r²SCAN gives SnGa6La2 [No. 164] a bulk modulus K of 68 GPa.